LaAg4Al2 (I4/mmm, #139) by r²SCAN => volume of the conventional unit cell (14 atoms) 269.9 Å³, volume per atom 19.28 Å³
Cu2CdSiTe4 (Fmm2, #42) by PET-OMat-S (machine-learned potential) => volume of the conventional unit cell 917.8 Å³, number of atoms in the cell 32